DFT results

K6HF5 (C2/m, monoclinic) | DFT-r2SCAN | Bader partial charge averaged over K sites 0.85 e | Bader partial charge averaged over H sites -0.76 e | Bader partial charge averaged over F sites -0.87 e
Cs3BaMg2H9 (P-3m1, trigonal) | DFT-r2SCAN | formation energy relative to the convex hull 64 meV per atom | cohesive energy per atom 2.24 eV per atom | ρ 3.62 g/cm^3
YInCO (P63mc, hexagonal) | TPSSh | calculated minimum vertical band gap 1.642 eV
MnCuAl2 (P4/mmm), (103) surface | DFT-r2SCAN | surface energy γ 1.5 J m-2